AuZn4 (space group Immm), on the lattice of AuAg4 by PBEsol => softest optical mode frequency at q = 0 (negative if unstable) 21.24 cm-1
Fe2Ge3O8 (space group C2/m), at a temperature of 300 K by r2SCAN+U => intragranular κ_lat along the a axis (grain size 100 nm) 5.8 W/mK, lattice thermal conductivity κL of an individual 100 nm crystallite along the b axis 8.4 W/mK, lattice thermal conductivity along the c axis within a single 100 nm grain 9.4 W/mK
I4/mmm Ca4Sb2O(001) on Fm-3m Rb2SnCl6(100) by r2SCAN+rVV10 with HSE06 band edges => valence band offset (Ca4Sb2O relative to Rb2SnCl6) 3.87 eV, conduction band offset (Ca4Sb2O relative to Rb2SnCl6) 1.46 eV
Mg6SiO8 (space group Fm-3m) by PBEsol => compression modulus 149 GPa
melt-quenched amorphous Ta0.58Ge0.31Al0.11O2.235 by r2SCAN+rVV10 (remark: a learned potential made the glass; this method failed its lab check; its conductivities tend to be low) => Allen–Feldman (AF) thermal conductivity at T = 300 K 0.638 W/mK, thermal diffusivity κ/(ρc) at 300 K 0.295 mm²/s
Pt3Ag(0001) surface (space group R-3m) by learned potential, on a structure that it relaxed and DFT didn't => MLIP adsorption energy of O (MLIP-relaxed structure, no DFT relaxation) 2.64 eV, CO adsorption energy E_ads by machine-learned force field (MLFF-optimised geometry, not re-optimised with DFT) -0.14 eV, machine-learning force field (MLFF) ΔE_ads(O) − ΔE_ads(CO) after MLFF relaxation with no DFT refinement 2.78 eV
CoCu3Al4 (space group Cmmm) by r2SCAN => density of states within about 0.2 eV of the Fermi energy 0.272 states/eV per atom
Cu2Ge3As2Te2 (space group Pc), wavelength: 1064, thickness: 10 by r2SCAN+rVV10 => lowest of the three principal plasma energies 0.16 eV, median-to-maximum ratio of the plasma frequencies along the three principal axes 0.68, optical reflectivity at a wavelength of 1064 nm 41 %, LSPR quality factor −ε′/ε″ (λ = 1064 nm) 0.00, CIELAB lightness 64, redness (a*) -2
Mg4AgAu15 (space group P4/mmm) by r2SCAN => ratio of absorption cross-section to particle volume for a small sphere suspended in water at wavelengths of 400 to 700 nm 27 μm²/μm³, ratio of absorption cross-section to particle volume for a small sphere suspended in water at wavelengths of 700 to 1350 nm 1.3 μm²/μm³
RbSrLaBr6 (space group P-31c) by r2SCAN+rVV10 => La–Br nearest-neighbor distance 2.95 Å, Sr–Br nearest-neighbor distance 3.04 Å, Rb–Br nearest-neighbor distance 3.39 Å
Pt7Cu2 (space group P-31m) by r2SCAN => unscreened Drude plasma energy 6.08 eV, minimum unscreened plasma energy over polarizations 5.56 eV, LSPR quality factor −ε′/ε″ (λ = 633 nm) 0.92, fraction of incident sunlight absorbed by an opaque specimen 23 %, visible light transmittance of a 10 nm film 21 %, hyperbolic spectral bandwidth Δ(ħω) 0.00 eV
La2NiGa8 (space group P4/mmm) by r2SCAN => mean Bader basin volume V_Bader of La 21.1 Å^3, mean Bader basin volume V_Bader of Ni 14.9 Å^3, mean Bader basin volume V_Bader of Ga 20.2 Å^3
Cs2ThW3O12 (space group R-3m) by r2SCAN => energy above the convex hull 60 meV atom⁻¹, atomization energy per atom 6.27 eV per atom, ρ_calc 6.79 g/cm³, energy of formation including the spin-orbit interaction -2.632 eV per atom
Y6Mg23Te (space group Fm-3m) by r2SCAN => nearest-neighbour Mg–Mg distance 2.93 Å, Y–Te nearest-neighbor distance 3.03 Å
NaAlAs4 (space group Pnma), temperature: 600, bands: hse06, carriers: electrons, doping: 19 by strained cells' stresses (r2SCAN+rVV10) => longitudinal elastic constant cl (input to AMSET) 69 GPa
K3Ni2O4 (space group P21/m) by r2SCAN+U => valence band edge splitting ΔEv between spin channels 0.04 eV, opposite-spin conduction band edge above the CBM 0.60 eV
CaZn2(O2)(PO4)2 (space group C2/c) by r2SCAN => formation energy from the elements -2.12 eV per atom
CoV3O8 (space group Iba2) by r2SCAN+U => splitting between the top valence band and the next same-spin band 0.03 eV
Sr2InBiAs (space group P21/m) by HSE06 => calculated band gap with SOC 0.00 eV
TiVNi6 (space group P-6m2) by r2SCAN => D(EF) 0.48 per eV per atom
Zr3Pd2PtAl3 (space group P-62m) by r2SCAN (remark: metallic, and in good metals electrons carry most of the heat) => electron thermal conductivity ke at 300 K (WF law) 7.3 W/mK, K/G 2.37, P-wave velocity VP 5.48 km s⁻¹, vt 2.85 km s⁻¹, vm 3.18 km s⁻¹, ΘD 363 K, minimum phonon thermal conductivity 0.91 W/mK
MgIrAs2Se6 (space group P21) by r2SCAN+rVV10 => ρ_calc 6.01 g/cm³, decomposition energy ΔEd (compound minus competing phases) 67 meV atom⁻¹, atomization energy per atom 3.63 eV per atom
Pb3Ge2Sn (space group I-4m2) by SevenNet-0 (machine-learned potential) => softest optical mode frequency at q = 0 (negative if unstable) 14.15 cm-1
CaPtP2O7 (space group Imma) by HSE06 => ε_inf 3.32, n 1.82, optical anisotropy Δn 0.228, normal-incidence reflectance below the band gap 0.085, electronic polarizability αe 14.5 Å³ per formula unit
CaNiCuSi (space group P63mc) by r2SCAN => calculated band gap Eg 0.00 eV
Sm3Cu6Sn5 (space group Immm) by r2SCAN => formation energy from the elements -0.45 eV per atom
OsGa3 (space group P42/mnm) by r2SCAN (remark: without LO-TO splitting) => highest optical phonon frequency at Γ 307 cm-1
TaFeAs (space group Pnma), (001) surface, ending in Fe over As by r2SCAN => surface energy γ 1.54 J m-2
CrN2 (chromium dinitride) (space group P63/mmc), vanadium-for-Cr substitution, substitution level 1/18 by PBEsol => ΔE_sub -0.48 eV
KLaF4 (potassium lanthanum fluoride) (space group Pnma) by r2SCAN => EFG tensor eigenvalue Vzz for K 1.37 ×10²¹ V/m², EFG asymmetry parameter η at the K site 0.72, absolute value of eQV_zz/h at the potassium nucleus 2.00 MHz, highest-frequency K NQR line 1.08 MHz, EFG tensor eigenvalue Vzz for La -4.48 ×10²¹ V/m², EFG asymmetry parameter η at the La site 0.54
RbPdAsS4 (space group I4/mcm) by r2SCAN+rVV10 => EFG tensor eigenvalue Vzz for Rb 2.16 ×10²¹ V/m², EFG asymmetry parameter η at the Rb site 0.00, absolute value of eQV_zz/h at the rubidium nucleus 6.97 MHz, highest-frequency Rb NQR line 3.49 MHz, EFG tensor eigenvalue Vzz for As -3.16 ×10²¹ V/m², EFG asymmetry parameter η at the As site 0.00
Ba3Y2O5F2 (space group I4/mmm) by r2SCAN => K/G 2.44, P-wave velocity VP 5.13 km s⁻¹, vt 2.64 km s⁻¹, vm 2.96 km s⁻¹, ΘD 336 K, minimum phonon thermal conductivity 0.84 W/mK